Calculated properties

AlInGa6P4As4 in P1 by GFN1-xTB (tight binding) → volume of the conventional unit cell (16 atoms) 369.8 Å³
AgCu2Al in P4/mmm by GGA-PBEsol → unit cell volume (Z = 1) 53.90 Å³
orthorhombic Y$_{7}$Cu$_{2}$Te$_{2}$ in Imm2, no. 44 by HSE06 → unit cell volume 602.6 Å³, number of atoms in the cell 22
hexagonal Y$_{2}$ScB$_{4}$N in P6$_{3}$/mmc, no. 194 by r²SCAN → cell volume V 190.9 Å³, number of formula units Z 2
RbLiRuF6 in P312 by SevenNet-0 (machine-learned potential) → volume of the unit cell (9 atoms) 152.8 Å³
tetragonal Pd$_{6}$SbTe$_{2}$ in I4mm, no. 107 by PET-OMAD-S (machine-learned potential) → conventional cell volume (18 atoms) 336.0 Å³
orthorhombic GdSeI in Pmmn, no. 59 by r2SCAN+rVV10 → cell volume V (Z = 2) 215.6 Å³
orthorhombic FeSbO$_{3}$ in Cmc2$_{1}$, no. 36 by r2SCAN+U → unit-cell volume (20 atoms) 274.2 Å³, volume per atom 13.71 Å³
Hf2WAu in Cmmm by PET-MAD-S 1.6 (machine-learned potential) → cell volume (8 atoms) 149.9 Å³
tetragonal V$_{2}$FePd in P4/mmm, no. 123 by r²SCAN → conventional cell volume (4 atoms) 51.56 Å³
Zn3AlAs3 in C2221 by r2SCAN+rVV10 → volume of the unit cell (Z = 4) 575.1 Å³
BeMgSe2 in I-42d by GGA-PBEsol → cell volume V 336.4 Å³, number of formula units Z 4
monoclinic (C$_{4}$H$_{6}$O$_{2}$)(Br$_{2}$) in C2/m, no. 12 by r2SCAN+D4 → unit cell volume (Z = 2) 405.7 Å³, volume per atom 14.49 Å³
Hf6Te3S in P4mm by GGA-PBEsol → volume of the conventional unit cell 223.6 Å³, number of atoms in the cell 10, volume per atom 22.36 Å³
tetragonal YHfCu$_{4}$ in P4/mmm, no. 123 by r2SCAN+SOC → unit cell volume 96.46 Å³, number of atoms in the cell 6
monoclinic Rb$_{2}$(IO$_{3}$)(NO$_{3}$) in Pc, no. 7 by r2SCAN+rVV10 → unit cell volume (Z = 2) 336.6 Å³